First-principles data

According to r²SCAN, AgCF$_2$O$_2$ (P2$_1$/c) has a calculated density of 3.84 g/cc, a signed distance to the hull of all other phases (positive above) of 22 meV atom⁻¹ and a cohesive energy E$_c$ of 4.29 eV atom⁻¹.
According to r²SCAN, Cd3(CO3)2 (P-1) has a calculated density of 4.86 g/cc and a cohesive energy E$_c$ of 4.49 eV atom⁻¹.
According to r²SCAN+rVV10, ordered Sn$_{0.125}$Ge$_{0.5}$Si$_{0.375}$ (I-42m) has a calculated density of 4.51 g/cc, a signed distance to the hull of all other phases (positive above) of 39 meV atom⁻¹ and a cohesive energy E$_c$ of 4.23 eV atom⁻¹.
According to r²SCAN+rVV10, Ca3NiSn3 (C2/m) has a calculated density of 4.92 g/cc, a signed distance to the hull of all other phases (positive above) of -1 meV atom⁻¹, a cohesive energy E$_c$ of 3.80 eV atom⁻¹ and a DOS(E$_F$) of 0.36 per eV per atom.
According to r²SCAN+U, BaCoGeO$_4$ (P6$_3$) has a calculated density of 5.00 g/cc.
According to r²SCAN, Cu$_2$In$_3$La$_3$ (Cmcm) has a calculated density of 7.05 g/cc, a signed distance to the hull of all other phases (positive above) of 42 meV atom⁻¹, a cohesive energy E$_c$ of 3.82 eV atom⁻¹ and a DOS(E$_F$) of 0.85 per eV per atom.
According to r²SCAN, Al$_{31}$N$_{32}$Tl (P-43m) has a calculated density of 3.64 g/cc, a signed distance to the hull of all other phases (positive above) of 65 meV atom⁻¹ and a cohesive energy E$_c$ of 5.68 eV atom⁻¹.
According to r²SCAN, MnRe$_4$Si$_2$ (C2/c) (no spin) has a calculated density of 15.46 g/cc, a cohesive energy E$_c$ of 6.17 eV atom⁻¹ and a DOS(E$_F$) of 0.706 per eV per atom.
At the r²SCAN+rVV10 level, CsIr2Si2 (I4/mmm) shows a calculated density of 8.05 g/cc, a cohesive energy E$_c$ of 5.59 eV atom⁻¹ and a DOS(E$_F$) of 0.493 per eV per atom.
According to r²SCAN, V6MoCr5 (Cmmm) has a calculated density of 7.03 g/cc.
According to r²SCAN, PaBN (Cmcm) has a calculated density of 11.70 g/cc, a cohesive energy E$_c$ of 7.13 eV atom⁻¹ and a DOS(E$_F$) of 0.66 per eV per atom.
According to HSE, CsFrH$_2$Pt (I4mm) (3 + 3 superlattice) has a calculated density of 6.620 g/cc, an average nearest-neighbor distance of 2.283 Å, a cell length a of 4.527 Å, a c of 40.61 Å, a Fr–neighbour distance averaged over the 5 closest atoms of 3.226 Å and a Cs–neighbour distance averaged over the 5 closest atoms of 3.208 Å.
According to r²SCAN, Fe$_4$MnSi$_2$V (R-3m) has a calculated density of 7.40 g/cc, a signed distance to the hull of all other phases (positive above) of 41 meV atom⁻¹, a cohesive energy E$_c$ of 4.76 eV atom⁻¹ and a DOS(E$_F$) of 0.33 per eV per atom.
At the r²SCAN level, YAg2Sn5Te8 (I4/mmm) shows a calculated density of 6.49 g/cc, a signed distance to the hull of all other phases (positive above) of 61 meV atom⁻¹, a cohesive energy E$_c$ of 3.15 eV atom⁻¹ and a DOS(E$_F$) of 0.33 per eV per atom.
According to r²SCAN, half-Heusler HfPdSn has a calculated density of 10.64 g/cc, a signed distance to the hull of all other phases (positive above) of -173 meV atom⁻¹ and a cohesive energy E$_c$ of 5.36 eV atom⁻¹.
According to r²SCAN+rVV10, Ba$_{32}$Ga$_{12}$O (P1) has a calculated density of 4.69 g/cc, a signed distance to the hull of all other phases (positive above) of 15 meV atom⁻¹, a cohesive energy E$_c$ of 2.84 eV atom⁻¹ and a DOS(E$_F$) of 0.52 per eV per atom.
According to r²SCAN, BeMgTe$_2$ (Pna2$_1$) has a calculated density of 4.31 g/cc, a signed distance to the hull of all other phases (positive above) of 37 meV atom⁻¹ and a cohesive energy E$_c$ of 3.24 eV atom⁻¹.
At the r²SCAN level, 2H-silver cobalt oxide (P6$_3$/mmc) shows a calculated density of 7.59 g/cc, a signed distance to the hull of all other phases (positive above) of -112 meV atom⁻¹ and a cohesive energy E$_c$ of 4.32 eV atom⁻¹.
At the r²SCAN+rVV10 level, Cu$_2$Te$_4$W (I-42m) shows a calculated density of 7.01 g/cc, a signed distance to the hull of all other phases (positive above) of 34 meV atom⁻¹ and a cohesive energy E$_c$ of 3.87 eV atom⁻¹.
According to r²SCAN, SrLa4AcGa5HfO18 (P3) has a calculated density of 7.63 g/cc, a signed distance to the hull of all other phases (positive above) of 23 meV atom⁻¹ and a cohesive energy E$_c$ of 6.15 eV atom⁻¹.
According to r²SCAN+rVV10, Ag$_3$Ga (P-6m2) has a calculated density of 9.77 g/cc, a signed distance to the hull of all other phases (positive above) of 25 meV atom⁻¹, a cohesive energy E$_c$ of 3.13 eV atom⁻¹ and a DOS(E$_F$) of 0.23 per eV per atom.
According to GGA-PBEsol, Li$_2$Ni$_2$Si (R-3m) has a calculated density of 4.81 g/cc, a signed distance to the hull of all other phases (positive above) of 52 meV atom⁻¹ and a DOS(E$_F$) of 0.37 per eV per atom.
According to r²SCAN, F$_6$InP (R-3m) has a calculated density of 3.59 g/cc, a signed distance to the hull of all other phases (positive above) of 34 meV atom⁻¹ and a cohesive energy E$_c$ of 4.01 eV atom⁻¹.
At the HSE level, AlCuI$_4$ (I-4) shows a calculated density of 4.107 g/cc, an average nearest-neighbor distance of 2.571 Å and an Al–neighbour distance averaged over the 4 closest atoms of 2.556 Å.